Computed values

We ran r2SCAN on Pd3CuZn (Cmcm) and found that its energy of formation is -0.34 eV/atom.
When MgZn$_2$S$_2$Se (I$\bar{4}$m2) (shear strain of +0.75% between the [110] and [001] directions) is calculated with PBEsol, the lowest optical phonon at the zone centre (negative if imaginary) is 72.01 cm⁻¹, the mean lattice thermal conductivity at 300 K is 12.04 W/(m K), the lattice thermal conductivity across the c axis at 300 K is 13.38 W/(m K) and the mean lattice thermal conductivity at 300 K with a single isotope of each element is 12.42 W/(m K).